r2SCAN predicts that Ti₅Mo₃ [Pmm2] has a cell volume V of 130.8 Å³, a number of atoms in the cell of 8 and a volume per atom of 16.35 Å³.
r2SCAN predicts that Ba₂Mn₂CP₂ [C2/m] has a cell volume V (28 atoms) of 667.0 Å³.
r2SCAN predicts that Mg₃Pt₅O₈ [P4̄m2] has a cell volume V (Z = 1) of 187.5 Å³.
r2SCAN gives BaPb2TeO8 [C2/m] a cell volume V of 408.7 Å³ and a number of formula units Z of 2.
r2SCAN+rVV10 predicts that ScZr₃O [Pm3̄m] has a cell volume V (Z = 1) of 93.79 Å³ and a volume per atom of 18.76 Å³.
rev-vdW-DF2 predicts that PbZnO₂ [Pmma] has a cell volume V of 146.0 Å³, a number of atoms in the cell of 8 and a volume per atom of 18.25 Å³.
PBEsol gives Sc3Ge2Cl [P-3m1] a cell volume V (Z = 1) of 121.3 Å³.
HSE06+D3 predicts that Ge₃Te₄ [R3̄m] has a cell volume V (hexagonal axes, Z = 3) of 533.8 Å³.
rMS-RPBEl gives Co2Cd2Ge [P-3m1] a cell volume V (Z = 1) of 79.55 Å³.
r2SCAN+D4 predicts that Bi4Sb2Te3 [P-3m1] has a cell volume V of 303.1 Å³, a number of formula units Z of 1 and a volume per atom of 33.68 Å³.
r2SCAN gives RaB2O4 [Pbcn] a cell volume V of 423.1 Å³ and a number of atoms in the cell of 28.
vdW-DF-cx predicts that TlBr [I41md] has a cell volume V of 279.8 Å³ and a number of formula units Z of 4.
PBEsol gives BaCaSnF8 [Cm] a cell volume V of 350.1 Å³ and a number of formula units Z of 2.
r2SCAN gives Sc₄NiZn₃ [P4/mmm] a cell volume V of 141.6 Å³ and a number of formula units Z of 1.
PBEsol predicts that Au₂Ag [I4/mmm] has a cell volume V (Z = 2) of 101.9 Å³ and a volume per atom of 16.98 Å³.
r2SCAN+rVV10 predicts that Sr₂Au₃Sn₅ [Cmc2₁] has a cell volume V (40 atoms) of 996.8 Å³.
r2SCAN+rVV10 predicts that Cu₃Cd₆In₃Sn₂S₁₄ [P1] has a cell volume V of 1334 Å³ and a number of formula units Z of 2.
r2SCAN gives Tl2PaWO6 [Fm-3m] a cell volume V (40 atoms) of 587.2 Å³.
r2SCAN+U+rVV10 gives CsCoScCl₆ [C2] a cell volume V (Z = 2) of 550.3 Å³.
r2SCAN+rVV10 gives BiCuOS [P4/nmm] a cell volume V (Z = 2) of 126.5 Å³.
PBEsol predicts that LaRu₂AsSi [I4mm] has a cell volume V (10 atoms) of 176.9 Å³ and a volume per atom of 17.69 Å³.
r2SCAN gives Zr₅AgPb₃ [P6₃/mcm] a cell volume V of 404.1 Å³ and a number of formula units Z of 2.
r2SCAN gives Sc₅Tl₂O₂ [P4/mmm] a cell volume V of 167.0 Å³, a number of atoms in the cell of 9 and a volume per atom of 18.55 Å³.
PBEsol predicts that CrFeCuIn [P4mm] (remark: not the ground state) has a cell volume V of 56.20 Å³ and a number of formula units Z of 1.